InTi₃N₄ (space group Pm3̄m) was studied in PBE, where its conventional cell volume equals 84.13 Å³ and its number of formula units Z equals 1.
ZrHfO (space group P3m1) was studied in PBEsol, where its conventional cell volume equals 46.11 Å³ and its number of atoms in the cell equals 3.
Within r²SCANh, Au₂Tm (space group I4/mmm) is found to have a conventional cell volume (Z = 2) of 119.3 Å³.
AlCdY (space group P6₃/mmc) was studied in BEEF-vdW, where its conventional cell volume equals 138.8 Å³ and its number of formula units Z equals 2.